crystal & space group & theory & remark & ΔE_f [eV atom⁻¹] \\
\hline
WIr₂Co & I4/mmm & MACE-MPA-0 (machine-learned potential) & - & -0.22 \\
Cs₂Rb₂TeSe & Aem2 & r²SCAN & - & -1.24 \\
In₃Al₃P₂As₄ & P3m1 & rSCAN & doubtful: it includes the strain energy of another functional's geometry & -0.50 \\
Hg₃SSeTe & Imm2 & DFT-LDA & - & -0.19 \\